compound; space group; method; result
Sc12V8C19; P2/m; r2SCAN meta-GGA; conventional cell volume (39 atoms) 442.6 Å³
AgTe3; R-3m; r²SCAN+rVV10; conventional cell volume (hexagonal axes, Z = 3) 332.3 Å³